Q: What does r2SCAN with HSE06 band edges give for the point defect F_O in brannerite-type ZnV2O6 (most favourable growth environment for this defect, position 4i, (x, y, z) = (0.35, 0, 0.89))?
A: The formation energy at the VBM for charge state +1 is -2.07 eV and the formation energy at the VBM for charge state 0 is 0.30 eV.

Task: estimate the r2SCAN result for CrNi3P4 [Pm].
Answer: C44 79.8 GPa, C55 109 GPa, C66 103 GPa, C15 -1.0 GPa, C25 0.0 GPa and C35 3.6 GPa